Computed values

Crystal  Symmetry  Theory  Volume of the unit cell (12 atoms) [Å³]
AsNiY  P63/mmc  r²SCAN  217.6